First-principles data

1. RbSiTe₃ in P1̄: r²SCAN+rVV10 electrons per atom (filled shells, Rb 4p) 6.0, band centre from the valence band top (filled shells, Rb 4p) -11.10 eV, electrons per atom (filled shells, Si 3p) 2.5, electrons per atom (filled shells, Te 5s) 1.8, band centre from the valence band top (filled shells, Te 5s) -10.56 eV, electrons per atom (filled shells, Te 5p) 4.4
2. LaPuNIBr₂ in C2/m: r²SCAN+rVV10 hole mass (along b) 8.1 m_e